First-principles data

CaSc2Zr3N6 (space group P-1), Ti_Zr defect (site 2 of 2), 1 of 9 replaced / DFT-LDA (remark: doubtful: it includes the strain energy of another functional's geometry) / substitution energy E_sub 0.55 eV
Sn6Ge3Si5 (space group Cm), Ga_Sn defect (site 3 of 6), 1 of 18 replaced / DFT (PBEsol) / substitution energy E_sub -0.32 eV